First-principles data

At the hybrid DFT (HSE06) level, C11H15N5O3 (P-1) shows a computed smallest direct band-gap energy E_g,dir of 3.89 eV and a computed E_g^SOC of 3.89 eV.
According to hybrid DFT (HSE06), the sodium rhodium copper hydride Na2RhCuH6 (P-3m1) has a computed smallest direct band-gap energy E_g,dir of 2.00 eV and a computed E_g^SOC of 1.70 eV.
According to GW (G0W0 from HSE06), the mercury cadmium selenide HgCdSe2 (R3m) has a computed smallest direct band-gap energy E_g,dir of 0.75 eV, a Z factor at the valence band edge of 0.74 and a quasi-particle pole strength at the conduction band bottom of 0.77.
At the hybrid DFT (HSE06) level, the rubidium chromium sulfide Rb2CrS2 (Immm) shows a computed smallest direct band-gap energy E_g,dir of 2.76 eV.
At the hybrid DFT (HSE06) level, C12H7Cl3 (Cc) shows a computed smallest direct band-gap energy E_g,dir of 4.36 eV and a computed E_g^SOC of 4.04 eV.
According to hybrid DFT (HSE06), C5H6AgClN2O4 (P-1) has a computed smallest direct band-gap energy E_g,dir of 4.10 eV and a computed E_g^SOC of 4.05 eV.
At the hybrid DFT (HSE06) level, the indium aluminum arsenide InAlAs2 (Pna21) shows a computed smallest direct band-gap energy E_g,dir of 1.60 eV.
At the hybrid DFT (HSE06) level, BaRh(SO4)2 (P-1) shows a computed smallest direct band-gap energy E_g,dir of 3.65 eV.
According to hybrid DFT (HSE06), Hf3TiO8 (I-42m) has a computed smallest direct band-gap energy E_g,dir of 5.33 eV and a computed E_g^SOC of 5.15 eV.
At the hybrid DFT (HSE06) level, the calcium manganese fluoride CaMnF5 (C2/c) shows a computed smallest direct band-gap energy E_g,dir of 4.00 eV.
At the hybrid DFT (HSE06) level, the rubidium lithium uranium sulfide Rb3LiU2S6 (C2/m) shows a computed smallest direct band-gap energy E_g,dir of 2.38 eV.
As measured, KBr (Fm-3m) has a band gap of 7.4 eV (rock salt, mostly low-temperature values). According to BLYP, rock-salt KBr (Fm-3m) has a computed smallest direct band-gap energy E_g,dir of 4.18 eV.